Q: What does r2SCAN+D3(BJ) give for SrBi2ZrO6 [R3, #146] (under 4 GPa)?
A: The calculated band gap is 3.5 eV.